At the vdW-DF3-opt2 level, PbCdSTe [P3m1] shows a cell volume V (4 atoms) of 135.3 Å³.